AsO3ScSr2Zn (No. 129) | r2SCAN meta-GGA | unit cell volume: 267.5 Å³ | number of formula units Z: 2
alpha-tin (No. 227) | HSE06+D3 | volume of the conventional unit cell (8 atoms): 269.8 Å³
scheelite-type lead tungstate (No. 88) | PET-MAD-S 1.6 (machine-learned potential) | unit cell volume: 359.3 Å³ | number of atoms in the cell: 24
C5MoSi3Ta (No. 156) | DFT (PBEsol) | unit cell volume: 115.0 Å³ | number of formula units Z: 1 | volume per atom: 11.50 Å³
Co4GeMn2Si (No. 123) | MACE-MPA-0 (machine-learned potential) | unit cell volume: 91.24 Å³ | number of formula units Z: 1
C2SiW (No. 160) | RPBE | cell volume (hexagonal axes, Z = 3): 143.2 Å³
Fe5Co2Pt (I-4m2) | DFT (PBEsol) (remark: doubtful: the cells may differ in a second way, such as a distortion that only some of them made, so their differences needn't come from the stated change) | cell volume V (Z = 2): 186.3 Å³
Al4GeSe2 (No. 166) | r2SCAN meta-GGA | volume of the conventional unit cell (hexagonal axes, Z = 3): 514.7 Å³
B20 rhenium monosilicide | r2SCAN meta-GGA | unit cell volume: 108.3 Å³ | number of formula units Z: 4
TiTa2NbAl12 (Pmmm) | PET-MAD-S 1.6 (machine-learned potential) | volume of the unit cell (Z = 1): 250.3 Å³
Br2ClNPr2 (No. 72) | r2SCAN+rVV10 | unit-cell volume: 603.6 Å³ | number of formula units Z: 4 | volume per atom: 25.15 Å³
sodium metavanadate (No. 6) | r2SCAN meta-GGA | unit cell volume: 58.45 Å³ | number of atoms in the cell: 5
Ga9Gd2Os2Ru3 (No. 139) | r2SCAN meta-GGA | volume of the unit cell (Z = 2): 509.4 Å³
lithium oxide (No. 136) | HSE06 hybrid DFT | conventional cell volume: 55.66 Å³ | number of formula units Z: 2
Ba3Ca2LaSi3 (No. 59) | DFT (PBE) | cell volume: 617.2 Å³ | number of atoms in the cell: 18
As4HgMgSi2 (No. 82) | optB88-vdW | volume of the unit cell: 398.0 Å³ | number of atoms in the cell: 16
Ge2SSe2Sn (No. 164) | AM05 | unit cell volume: 136.9 Å³ | number of atoms in the cell: 6 | volume per atom: 22.81 Å³
Mn3Ni (No. 139) | MEAM (force field) | volume of the unit cell (Z = 4): 194.0 Å³ | volume per atom: 12.12 Å³
silver(III) oxide (No. 43) | r2SCAN meta-GGA | unit-cell volume (40 atoms): 499.7 Å³ | volume per atom: 12.49 Å³
C3Nb2Ti (No. 164) | DFT (PBE) | unit cell volume: 65.38 Å³ | number of atoms in the cell: 6
Cl4H2O2 (No. 14) | r2SCAN+D3 | cell volume V (16 atoms): 297.6 Å³ | volume per atom: 18.60 Å³
O6Ru2Tl (No. 227) | r2SCAN meta-GGA | conventional cell volume (72 atoms): 1009 Å³ | volume per atom: 14.01 Å³
L12 PtNi3 (Pm-3m) | DFT-LDA | volume of the conventional unit cell (Z = 1): 45.26 Å³ | volume per atom: 11.31 Å³
Nb2W5 (No. 166) | rev-vdW-DF2 | unit cell volume (hexagonal axes, Z = 3): 345.7 Å³